## Mo1 Te8 Ti2 Zr1, neutral vacancy on the Te sublattice (V_Te) (next to 2 Ti and 1 Zr) in a sheet, periodic cell with 24 atoms
DFT (PBEsol) results
remark: not the ground state; doubtful
work function Φ: 4.66 eV

## Cl1 Hg2 In1 in Cmcm, no. 63
r²SCAN+rVV10 results
CIE L*: 80
redness (a*): -3
b* coordinate in CIELAB colour space: -3
chroma C*: 4

## Al3 Hf3 Pd2 Rh1 in P-62m, no. 189
DFT (r2SCAN) results
ωp: 3.19 eV
vF,rms: 3.36 ×10⁵ m/s
electrical resistivity times electron MFP: 17.8 ×10⁻¹⁶ Ω m²
ωp,min: 2.34 eV
maximum plasma frequency: 4.42 eV
ρλ product along the best axis: 9.96 ×10⁻¹⁶ Ω m²

## MgSc4C2S in P-6m2, neutral S-on-C antisite, 32-atom cell
OFR2 results
DOS within ~0.4 eV of EF: 0.511 states/eV per atom

## Ca2 Mn1 O8 Ta2 in C2/c, no. 15
r²SCAN+U results
remark: without LO-TO splitting
highest-frequency Γ mode without LO–TO splitting: 798 cm⁻¹

## La1 Ni3 Si2 in P63/mmc, no. 194
DFT (r2SCAN) results
ρλ along the worst axis: 18.7 ×10⁻¹⁶ Ω m²

## α-Al2O3 in R-3c, C on Al's site next to Si on Al's site
hybrid DFT (HSE06) results
remark: C_Al–Si_Al(-2) has rearranged away from the named sites; the host may rearrange around C_Al–Si_Al(-2); the host may rearrange around C_Al(-3)
pair binding energy (C_Al³⁻ + Si_Al¹⁺ → (C_Al-Si_Al)²⁻, positive means attraction): 1.92 eV

## N5 Y6 in C2/m, no. 12
DFT (r2SCAN) results
interband imaginary permittivity ε″ at 3 eV: 4.6
interband imaginary permittivity ε″ at 5 eV: 4.2